{"compound": "calcium metaborate(I)", "method": "DFT (r2SCAN)", "electric field gradient Vzz at Ca [×10²¹ V/m²]": -2.30, "asymmetry parameter η of the Ca EFG tensor": 0.24, "Ca quadrupolar coupling constant CQ (absolute value) [MHz]": 2.27, "highest pure quadrupole resonance frequency of calcium [MHz]": 0.484, "electric field gradient Vzz at B [×10²¹ V/m²]": 2.58, "asymmetry parameter η of the B EFG tensor": 0.54}
{"compound": "MgCo5MnO12", "space_group": "P1", "method": "r²SCAN+U+rVV10", "electric field gradient Vzz at Mg [×10²¹ V/m²]": -0.82, "asymmetry parameter η of the Mg EFG tensor": 0.05, "Mg quadrupolar coupling constant CQ (absolute value) [MHz]": 3.93, "highest pure quadrupole resonance frequency of magnesium [MHz]": 1.18, "electric field gradient Vzz at Mn [×10²¹ V/m²]": 1.47, "asymmetry parameter η of the Mn EFG tensor": 0.05}
{"compound": "Ca1 Ir2 Ta1 Ti1", "space_group": "I-4m2", "method": "DFT (r2SCAN)", "electric field gradient Vzz at Ca [×10²¹ V/m²]": 1.83, "asymmetry parameter η of the Ca EFG tensor": 0.00, "Ca quadrupolar coupling constant CQ (absolute value) [MHz]": 1.81, "highest pure quadrupole resonance frequency of calcium [MHz]": 0.388, "electric field gradient Vzz at Ti [×10²¹ V/m²]": 4.60, "asymmetry parameter η of the Ti EFG tensor": 0.00}
{"compound": "NiIr2O6", "space_group": "P42/mnm", "method": "r²SCAN+U", "electric field gradient Vzz at Ni [×10²¹ V/m²]": 0.58, "Ni quadrupolar coupling constant CQ (absolute value) [MHz]": 2.29, "highest pure quadrupole resonance frequency of nickel [MHz]": 1.16}
{"compound": "B4 Ru4 Tm1", "space_group": "I4_1/acd", "method": "DFT (r2SCAN)", "electric field gradient Vzz at Ru [×10²¹ V/m²]": -5.73, "asymmetry parameter η of the Ru EFG tensor": 0.85, "Ru quadrupolar coupling constant CQ (absolute value) [MHz]": 63.7, "highest pure quadrupole resonance frequency of ruthenium [MHz]": 17.3, "electric field gradient Vzz at B [×10²¹ V/m²]": 0.43, "asymmetry parameter η of the B EFG tensor": 0.85}
{"compound": "monoclinic palladium diselenide", "method": "DFT (r2SCAN)", "electric field gradient Vzz at Se [×10²¹ V/m²]": 32.9, "asymmetry parameter η of the Se EFG tensor": 0.44}
{"compound": "Ag2 Ba1 F6 Zn1", "space_group": "P2_1/c", "method": "DFT (r2SCAN)", "electric field gradient Vzz at Ag [×10²¹ V/m²]": -5.97, "asymmetry parameter η of the Ag EFG tensor": 0.44, "electric field gradient Vzz at Ba [×10²¹ V/m²]": -14.4, "asymmetry parameter η of the Ba EFG tensor": 0.55, "Ba quadrupolar coupling constant CQ (absolute value) [MHz]": 82.2, "highest pure quadrupole resonance frequency of barium [MHz]": 43.2}
{"compound": "H1 Mg2 P1", "space_group": "R-3m", "method": "DFT (r2SCAN)", "electric field gradient Vzz at H [×10²¹ V/m²]": 1.14, "asymmetry parameter η of the H EFG tensor": 0.00, "H quadrupolar coupling constant CQ (absolute value) [MHz]": 0.079, "highest pure quadrupole resonance frequency of hydrogen [MHz]": 0.059}
{"compound": "In2 Pd3 Pt3", "space_group": "Pmmm", "method": "DFT (r2SCAN)", "electric field gradient Vzz at In [×10²¹ V/m²]": -1.04, "asymmetry parameter η of the In EFG tensor": 0.87, "In quadrupolar coupling constant CQ (absolute value) [MHz]": 19.5, "highest pure quadrupole resonance frequency of indium [MHz]": 3.04}
{"compound": "Mo1 Nb2 Ti4", "space_group": "P-1", "method": "DFT (r2SCAN)", "electric field gradient Vzz at Nb [×10²¹ V/m²]": 4.16, "asymmetry parameter η of the Nb EFG tensor": 0.39, "Nb quadrupolar coupling constant CQ (absolute value) [MHz]": 32.2, "highest pure quadrupole resonance frequency of niobium [MHz]": 5.29, "electric field gradient Vzz at Mo [×10²¹ V/m²]": 6.24, "asymmetry parameter η of the Mo EFG tensor": 0.81}
{"compound": "Pd2US4", "space_group": "I41/a", "method": "DFT (r2SCAN)", "electric field gradient Vzz at S [×10²¹ V/m²]": -7.56, "asymmetry parameter η of the S EFG tensor": 0.81, "S quadrupolar coupling constant CQ (absolute value) [MHz]": 12.7, "highest pure quadrupole resonance frequency of sulfur [MHz]": 7.00}
{"compound": "O12 Rb2 Ru1 Ta3", "space_group": "R-3m", "method": "DFT (r2SCAN)", "electric field gradient Vzz at Rb [×10²¹ V/m²]": 0.24, "asymmetry parameter η of the Rb EFG tensor": 0.00, "Rb quadrupolar coupling constant CQ (absolute value) [MHz]": 0.759, "highest pure quadrupole resonance frequency of rubidium [MHz]": 0.380, "electric field gradient Vzz at Ru [×10²¹ V/m²]": -17.0, "asymmetry parameter η of the Ru EFG tensor": 0.00}
{"compound": "Al2 Ni1 O6 Te1", "space_group": "C2/c", "method": "r²SCAN+U", "electric field gradient Vzz at Ni [×10²¹ V/m²]": 3.88, "asymmetry parameter η of the Ni EFG tensor": 0.01, "Ni quadrupolar coupling constant CQ (absolute value) [MHz]": 15.2, "highest pure quadrupole resonance frequency of nickel [MHz]": 7.60, "electric field gradient Vzz at Al [×10²¹ V/m²]": -1.76, "asymmetry parameter η of the Al EFG tensor": 0.91}
{"compound": "NbFe2Ir", "space_group": "P4/mmm", "method": "DFT (r2SCAN)", "electric field gradient Vzz at Nb [×10²¹ V/m²]": 0.65, "asymmetry parameter η of the Nb EFG tensor": 0.00, "Nb quadrupolar coupling constant CQ (absolute value) [MHz]": 5.07, "highest pure quadrupole resonance frequency of niobium [MHz]": 0.844, "electric field gradient Vzz at Fe [×10²¹ V/m²]": 4.90}
{"compound": "Ca1 Cl8 Co2 K1", "space_group": "P-1", "method": "r²SCAN+U+rVV10", "electric field gradient Vzz at K [×10²¹ V/m²]": 0.64, "asymmetry parameter η of the K EFG tensor": 0.81, "K quadrupolar coupling constant CQ (absolute value) [MHz]": 0.933, "highest pure quadrupole resonance frequency of potassium [MHz]": 0.515, "electric field gradient Vzz at Ca [×10²¹ V/m²]": 0.64, "asymmetry parameter η of the Ca EFG tensor": 0.80}
{"compound": "As1 Ge2 Pd8", "space_group": "C2/m", "method": "DFT (r2SCAN)", "electric field gradient Vzz at Ge [×10²¹ V/m²]": -1.77, "asymmetry parameter η of the Ge EFG tensor": 0.63, "Ge quadrupolar coupling constant CQ (absolute value) [MHz]": 8.39, "highest pure quadrupole resonance frequency of germanium [MHz]": 1.35, "electric field gradient Vzz at As [×10²¹ V/m²]": 2.10, "asymmetry parameter η of the As EFG tensor": 0.70}
{"compound": "Au4 Ca1 Cu1", "space_group": "C2/m", "method": "DFT (r2SCAN)", "electric field gradient Vzz at Ca [×10²¹ V/m²]": 1.53, "asymmetry parameter η of the Ca EFG tensor": 0.44, "Ca quadrupolar coupling constant CQ (absolute value) [MHz]": 1.51, "highest pure quadrupole resonance frequency of calcium [MHz]": 0.318, "electric field gradient Vzz at Cu [×10²¹ V/m²]": 1.67, "asymmetry parameter η of the Cu EFG tensor": 0.05}
{"compound": "ScTiTa2C4", "space_group": "P2/m", "method": "DFT (r2SCAN)", "electric field gradient Vzz at Sc [×10²¹ V/m²]": 0.35, "asymmetry parameter η of the Sc EFG tensor": 0.66, "Sc quadrupolar coupling constant CQ (absolute value) [MHz]": 1.87, "highest pure quadrupole resonance frequency of scandium [MHz]": 0.382, "electric field gradient Vzz at Ti [×10²¹ V/m²]": 0.89, "asymmetry parameter η of the Ti EFG tensor": 0.97}
{"compound": "K3BiTa2O9", "space_group": "P-3m1", "method": "DFT (r2SCAN)", "electric field gradient Vzz at Bi [×10²¹ V/m²]": -1.64, "asymmetry parameter η of the Bi EFG tensor": 0.00, "Bi quadrupolar coupling constant CQ (absolute value) [MHz]": 16.7, "highest pure quadrupole resonance frequency of bismuth [MHz]": 2.79, "electric field gradient Vzz at Ta [×10²¹ V/m²]": 1.03, "asymmetry parameter η of the Ta EFG tensor": 0.00}
{"compound": "Ag2 Au8 Bi1", "space_group": "C2/m", "method": "DFT (r2SCAN)", "electric field gradient Vzz at Ag [×10²¹ V/m²]": 4.33, "asymmetry parameter η of the Ag EFG tensor": 0.59, "electric field gradient Vzz at Bi [×10²¹ V/m²]": 10.3, "Bi quadrupolar coupling constant CQ (absolute value) [MHz]": 105, "highest pure quadrupole resonance frequency of bismuth [MHz]": 17.5}
{"compound": "CsAg2SnCl8", "space_group": "P-1", "method": "r²SCAN+rVV10", "electric field gradient Vzz at Sn [×10²¹ V/m²]": 2.77, "asymmetry parameter η of the Sn EFG tensor": 0.92}
{"compound": "Al4 Ir1 Pd2", "space_group": "Cmmm", "method": "DFT (r2SCAN)", "electric field gradient Vzz at Pd [×10²¹ V/m²]": 5.52, "asymmetry parameter η of the Pd EFG tensor": 0.60, "Pd quadrupolar coupling constant CQ (absolute value) [MHz]": 88.1, "highest pure quadrupole resonance frequency of palladium [MHz]": 24.9}
{"compound": "Ag2 Fe2 Mn1 O12 P3", "space_group": "C2/c", "method": "r²SCAN+U", "electric field gradient Vzz at Mn [×10²¹ V/m²]": 2.86, "asymmetry parameter η of the Mn EFG tensor": 0.88, "Mn quadrupolar coupling constant CQ (absolute value) [MHz]": 22.9, "highest pure quadrupole resonance frequency of manganese [MHz]": 6.16, "electric field gradient Vzz at Fe [×10²¹ V/m²]": 6.52, "asymmetry parameter η of the Fe EFG tensor": 0.28}
{"compound": "As1 I6 Na1 Tl2", "space_group": "R3", "method": "r²SCAN+rVV10", "electric field gradient Vzz at Na [×10²¹ V/m²]": 0.24, "asymmetry parameter η of the Na EFG tensor": 0.00, "Na quadrupolar coupling constant CQ (absolute value) [MHz]": 0.599, "highest pure quadrupole resonance frequency of sodium [MHz]": 0.300, "electric field gradient Vzz at As [×10²¹ V/m²]": -0.50, "asymmetry parameter η of the As EFG tensor": 0.00}